Calculated properties

SevenNet-0+D3(BJ) (machine-learned potential) gives orthorhombic TiSnO4 (#65) a unit cell volume of 137.5 Å³, a number of atoms in the cell of 12 and a volume per atom of 11.46 Å³.
vdW-DF-cx predicts that orthorhombic InGa3P3As (#38) has a unit cell volume of 365.3 Å³, a number of atoms in the cell of 16 and a volume per atom of 22.83 Å³.
DFT-r2SCAN predicts that tetragonal LiCo2S2 (#115) has a unit cell volume of 81.55 Å³, a number of formula units Z of 1 and a volume per atom of 16.31 Å³.
HSEsol gives Heusler Co2FeIn (Fm-3m) a unit cell volume of 217.3 Å³, a number of atoms in the cell of 16 and a volume per atom of 13.58 Å³.
DFT-HSE06 gives rhombohedral Sc2Ru3Co (#166) a unit cell volume (hexagonal axes) of 282.7 Å³, a number of formula units Z of 3 and a volume per atom of 15.70 Å³.
r2SCAN+D3(BJ) predicts that orthorhombic chlorine (Cl) (#64) has a unit cell volume (8 atoms) of 209.3 Å³.
DFT-r2SCAN gives orthorhombic ReGe2 (#62) a unit cell volume (12 atoms) of 184.8 Å³.
PET-OMAD-S (machine-learned potential) predicts that WCu (P4/nmm) has a unit cell volume (4 atoms) of 55.45 Å³.
EAM (force field) predicts that trigonal CoPtCu (#156) has a unit cell volume (3 atoms) of 37.28 Å³.
LDA+U predicts that Cu2InAlS4 (P-3m1) has a unit cell volume (8 atoms) of 160.8 Å³.
DFT-r2SCAN gives trigonal Sc4In2O9 (#165) a unit cell volume of 361.5 Å³ and a number of atoms in the cell of 30.
r2SCAN+rVV10 gives rhombohedral rubidium hexafluoroarsenate (RbAsF6) (#148) a unit cell volume (hexagonal axes) of 343.7 Å³ and a number of formula units Z of 3.
PBE+U predicts that tetragonal ordered Hf0.5Ti0.5O2 (#119) has a unit cell volume of 158.6 Å³ and a number of atoms in the cell of 12.
MACE-MPA-0 (machine-learned potential) gives tetragonal Zr5RuCo4 (#123) a unit cell volume (Z = 1) of 165.6 Å³ and a volume per atom of 16.56 Å³.
DFT-r2SCAN gives orthorhombic Ca2RuIrSn4 (#38) a unit cell volume (Z = 2) of 356.6 Å³ and a volume per atom of 22.29 Å³.
DFT-r2SCAN predicts that hexagonal ScMnSnN (#187) has a unit cell volume of 128.8 Å³ and a number of formula units Z of 2.